DFT results

## rubidium manganese scandium telluride (Rb3MnSc3Te8) in #166
r²SCAN+rVV10 results
states at Fermi level with spin-orbit coupling: 0.23 per eV per atom